Calculated properties

Rb3NaI4 [Cmmm] | r2SCAN | hole mass (harmonic mean over directions) 1.124 m_e
Ge3As2P [C2/m] | r2SCAN+D3(BJ) | hole mass (harmonic mean over directions) 0.316 m_e
Sn2HfSSe5 [P3m1], -1.5% uniaxial strain along [1-100] | rev-vdW-DF2 | hole mass (harmonic mean over directions) 0.467 m_e | energy relative to the unstrained cell 1.864 meV/atom | uniaxial stress, positive in tension -1.529 GPa
SeBr3 [Cm] | rev-vdW-DF2 | hole mass (harmonic mean over directions) 1.989 m_e
ScNa2CsCl6 [R3] | HSE06 (remark: doubtful) | hole mass (harmonic mean over directions) 6.377 m_e
AlGaB2P4 [Amm2] | LDA | hole mass (harmonic mean over directions) 0.271 m_e | shear modulus (Hill average) 80.05 GPa | Young's modulus (Hill average) 197.1 GPa | Poisson's ratio (Hill average) 0.231 | Vickers hardness (empirical estimate) 12.09 GPa
GeH3BrClF [Pnma] | r2SCAN+D3(BJ) | hole mass (harmonic mean over directions) 2.623 m_e
MoWO6, two-dimensional (2D) nanosheet, +0.8% biaxial strain in its plane | LDA+SOC | hole mass (harmonic mean over directions) 1.212 m_e
Zn4MgSeS4 [Cm] | r2SCAN | hole mass (harmonic mean over directions) 0.457 m_e
Pb2TeCl2 [P-3m1] | LDA | hole mass (harmonic mean over directions) 0.398 m_e | shear modulus (Hill average) 15.32 GPa | Young's modulus (Hill average) 41.80 GPa | elastic constant C11 66.99 GPa | elastic constant C12 41.93 GPa
AlGaSrS4 [P4/nbm] | r2SCAN | hole mass (harmonic mean over directions) 0.905 m_e
MgSiS3 [R-3] | r2SCAN+D3(BJ) | hole mass (harmonic mean over directions) 0.701 m_e
AlInSc2N4 [Pm] | r2SCAN (remark: doubtful) | hole mass (harmonic mean over directions) 1.067 m_e
CdCs2O2 [I4/mmm] | PBEsol (remark: doubtful) | hole mass (harmonic mean over directions) 1.758 m_e
BaAs [P-62m] | r2SCAN | hole mass (harmonic mean over directions) 0.759 m_e
orthorhombic mercuric oxide | r2SCAN+D3(BJ) (remark: doubtful) | hole mass (harmonic mean over directions) 1.244 m_e
ZnAg2SiSe2Te2 [C2] | PBEsol (remark: doubtful: the gap is so narrow that the bands may be inverted) | hole mass (harmonic mean over directions) 0.338 m_e
Cs2SrSn2Se4 [C2/m] | revTPSS (remark: doubtful) | hole mass (harmonic mean over directions) 0.590 m_e
AlZnPTe [R3m] | r2SCAN | hole mass (harmonic mean over directions) 0.285 m_e
C4H4Cl2HgN2O [P21/c] | SCAN+rVV10 (remark: doubtful) | hole mass (harmonic mean over directions) 6.145 m_e
HfSn2GeO8 [Cmm2] | LDA | hole mass (harmonic mean over directions) 1.539 m_e
potassium nitrate-III, +1% biaxial strain in the (10-10) plane | r2SCAN | hole mass (harmonic mean over directions) 3.522 m_e | energy relative to the unstrained cell -0.044 meV/atom | mean in-plane stress, positive in tension 0.284 GPa
Mg5SrP4 [P-3m1] | HLE17 | hole mass (harmonic mean over directions) 0.418 m_e
C11H24Cl6Ga2Te2 [P-1] | rev-vdW-DF2 | hole mass (harmonic mean over directions) 8.113 m_e
C18H22As2O4 [P-1] | rVV10 (remark: doubtful) | hole mass (harmonic mean over directions) 3.020 m_e
Sn2PbBaO6 [Pmm2] | TPSS (remark: doubtful) | hole mass (harmonic mean over directions) 1.343 m_e
AlGa2PAs2 [Cm] | MS-PBEl | hole mass (harmonic mean over directions) 0.206 m_e
Li6SbO5I [F-43m] | r2SCAN (remark: doubtful) | hole mass (harmonic mean over directions) 2.788 m_e
Al3Ga2In2As7 [R3m] | AK13 | hole mass (harmonic mean over directions) 0.290 m_e
As3Se2SCl3 [R3] | HSE06+D3(BJ) | hole mass (harmonic mean over directions) 0.867 m_e | shear modulus (Hill average) 16.87 GPa | Young's modulus (Hill average) 43.46 GPa | highest zone-centre vibration of the computed cell 327.1 cm⁻¹ | energy of mixing from AsSeCl and AsSCl in the P3m1 structure 0.464 meV/atom | Poisson's ratio (Hill average) 0.288
Bi2CaSrO6 [R3] | PBEsol | hole mass (harmonic mean over directions) 2.403 m_e | shear modulus (Hill average) 41.93 GPa | Young's modulus (Hill average) 108.9 GPa | elastic constant C11 169.0 GPa | elastic constant C12 87.89 GPa | elastic constant C13 57.83 GPa
MgHgSeTe [R3m] | PBEsol+D3(BJ) | hole mass (harmonic mean over directions) 0.115 m_e